{"formula": "Ge2Te3", "sg": "C2", "xc": "r2SCAN+rVV10", "density [g/cm³]": 5.19, "energy above competing phases [meV/atom]": 27, "cohesive energy [eV/atom]": 3.15}